Simulation summary

With r2SCAN meta-GGA, we obtain for scheelite-type NdAsO₄ a Nd RMS displacement per axis at 0 K of 0.031 Å, an As RMS displacement per axis at 0 K of 0.033 Å and an O RMS displacement per axis at 0 K of 0.056 Å.